First-principles data

formula, symmetry, theory, result
Al2Rh3Fe, "P4/mmm, No. 123", r²SCAN, unit cell volume 79.60 Å³; number of atoms in the cell 6
Sc3Cu2ZnN, Fd-3m, r²SCAN, unit cell volume (112 atoms) 1651 Å³
AlSc2Y2N5, "Immm, No. 71", r²SCAN, cell volume V (20 atoms) 245.5 Å³; volume per atom 12.27 Å³
Bi16Al31IrSb16, "C2, No. 5", r2SCAN+rVV10, unit cell volume (128 atoms) 3884 Å³; volume per atom 30.34 Å³